DFT results

Compound  Space group  Method  Remark  Bulk modulus divided by modulus of rigidity  Longitudinal elastic wave velocity (v$_{l}$) [km s⁻¹]  Shear wave velocity [km s⁻¹]  Average sound velocity [km s⁻¹]  θ$_{Debye}$ [K]  Theoretical minimum κ$_{L}$ [W/(m K)]
AgLaTe$_{2}$  P2$_{1}$/c  r²SCAN+rVV10  -  2.15  3.31  1.77  1.98  190  0.40
Nb$_{4}$GaTe$_{4}$Se$_{4}$  F$\bar{4}$3m  r²SCAN+rVV10  -  2.19  3.92  2.09  2.33  236  0.52
La$_{3}$CS$_{2}$  C2/c  r2SCAN  metallic, and in good metals electrons carry most of the heat  1.77  5.09  2.89  3.21  330  0.72
CaMg2Au2In2  R-3m  r2SCAN  metallic, and in good metals electrons carry most of the heat  2.07  3.42  1.85  2.07  218  0.50
IrFeSr$_{2}$  R3m  r²SCAN+rVV10  metallic, and in good metals electrons carry most of the heat  2.45  2.90  1.49  1.67  158  0.33
V$_{2}$CaO$_{4}$  C222$_{1}$  r²SCAN+U  -  1.74  8.37  4.77  5.30  719  2.1
Rh$_{3}$Mn$_{2}$Ge  P$\bar{3}$m1  r2SCAN  metallic, and in good metals electrons carry most of the heat  2.03  5.73  3.13  3.49  433  1.2
δ-Sb$_{2}$Te  -  r²SCAN+rVV10  metallic, and in good metals electrons carry most of the heat  1.53  3.21  1.90  2.10  198  0.39
C$_{22}$H$_{22}$MnN$_{8}$O$_{6}$S$_{2}$  P$\bar{1}$  r²SCAN+rVV10  -  2.17  3.67  1.96  2.19  299  0.89
Pd$_{5}$Y$_{4}$Sr  P4/mmm  r2SCAN  metallic, and in good metals electrons carry most of the heat  2.68  4.05  2.02  2.27  240  0.57
PtV$_{2}$TaN  P4/mmm  r2SCAN  metallic, and in good metals electrons carry most of the heat  1.74  5.88  3.35  3.73  469  1.3
IrCoAgO$_{6}$  P$\bar{3}$1c  r²SCAN+U  metallic, and in good metals electrons carry most of the heat  3.07  4.62  2.20  2.48  332  1.0